Computed values

Crystal, Symmetry, Functional, Result
orthorhombic KAgCO3, Pcca, DFT-HSE06, high-frequency relative permittivity 3.05; index of refraction (n) 1.75; birefringence Δn 0.026; below-gap reflectance 0.074; electronic dipole polarizability 8.33 Å³ per formula unit
monoclinic zinc titanium oxide (Zn2Ti3O8), C2/m, DFT-r2SCAN, high-frequency relative permittivity 5.14; ε_ion 55.8; index of refraction (n) 2.27; birefringence Δn 0.397; below-gap reflectance 0.150; electronic dipole polarizability 20.0 Å³ per formula unit